Computed values

- RbAuF<sub>6</sub> (space group R-3m): PBEsol shear modulus (Hill average) 6.56 GPa, Young's modulus (Hill average) 17.28 GPa, elastic constant C11 27.51 GPa, elastic constant C12 12.20 GPa, elastic constant C13 6.88 GPa, elastic constant C33 35.15 GPa